{"formula": "PdCd2In", "sg": "P63/mmc", "xc": "r²SCAN", "states at the Fermi level per eV per atom of its element (Pd 4d)": 0.13, "states at the Fermi level per eV per atom of its element (Cd 4d)": 0.007, "states at the Fermi level per eV per atom of its element (In 5s)": 0.058, "states at the Fermi level per eV per atom of its element (In 5p)": 0.50}
{"formula": "Mn4GaAl5", "sg": "C2/m", "xc": "r²SCAN", "resistivity times mean free path along worst axis [×10⁻¹⁶ Ω m²]": 30.2, "spin polarisation of current [%]": 46}
{"formula": "SrPtCuAs2", "sg": "P4/nmm", "xc": "DFT-LDA", "density of states within about 0.4 eV of the Fermi level [states/eV per atom]": 0.281}
{"formula": "PdVSe4", "sg": "Cm", "xc": "r2SCAN+rVV10", "field gradient Vzz (V) [×10²¹ V/m²]": 2.83, "field gradient's asymmetry (V)": 0.37, "quadrupole coupling size (V) [MHz]": 3.56, "highest NQR line (V) [MHz]": 0.753}
{"formula": "TmGaAl", "sg": "P-6m2", "xc": "r²SCAN", "volume [Å³ per atom]": 19.5}
{"formula": "a-(SiO2)0.71(Al2O3)0.29", "xc": "r2SCAN+rVV10", "remark": "a learned potential made the glass", "density [g/cm³]": 2.57}
{"formula": "Y2NiZn", "sg": "P4/mmm", "xc": "HSE", "calculated band gap [eV]": 0.00}
{"formula": "V6CuAl5", "sg": "Immm", "xc": "r²SCAN", "mean Bader charge (V) [e]": 0.29, "mean Bader charge (Cu) [e]": -1.44, "mean Bader charge (Al) [e]": -0.06}
{"formula": "Co5Pd", "sg": "C2/m", "xc": "r²SCAN", "nearest neighbours (Co–Co) [Å]": 2.42, "nearest neighbours (Pd–Pd) [Å]": 2.55}
{"formula": "delta′-SrSiO3", "case": "N dopant on an O site, Wyckoff position 4e at (0.32, 0.06, 0.54)", "xc": "r2SCAN with HSE06 band edges", "zero phonon line (electron capture at charge 0) [eV]": 4.28, "relaxation energy (electron capture at charge 0) [eV]": 1.36, "mean phonon energy (electron capture at charge 0) [meV]": 82, "lower bound on the Huang Rhys factor (electron capture at charge 0)": 16.7, "emission peak if radiative (electron capture at charge 0) [eV]": 2.92}
{"formula": "Mn5SiB2", "sg": "I4/mcm", "case": "u: 6.7, double counting: fixed, bands: r2scan, kelvin: 600", "xc": "r2SCAN+DMFT at 600 K with U = 6.7 eV and a fixed double counting", "magnetic ions' share of the states at the poorer edge of the gap by DMFT, taken as 0 if there is no gap or a wide band sets it [%]": 0.00}
{"formula": "NaBiO2", "sg": "C2/c", "xc": "r²SCAN", "distance to the next valence band [eV]": 0.65}